Calculated properties

When NiPtSb4 (P2/m) is calculated with r²SCAN, the N(EF) including spin-orbit coupling is 0.31 per eV per atom.

We ran HSE on ordered Ta0.75Nb0.25Ru3 (Im-3m) and found that its DOS within ~0.4 eV of EF is 0.850 states/eV per atom, its isotropic shear modulus μ (Hill approximation) is 148.6 GPa, its Young's modulus E in the Hill approximation is 384.8 GPa, its mixing enthalpy with respect to Pm-3m NbRu3 and Pm-3m TaRu3 is -0.480 meV atom⁻¹, its Hill-averaged Poisson ratio is 0.294 and its polycrystalline longitudinal sound velocity is 6.161 km s⁻¹.